r²SCAN+U gives triclinic Ag2PbPuCl8 [P-1] a magnitude of the Pu spin magnetic moment with spin-orbit coupling of 3.81 Bohr magnetons.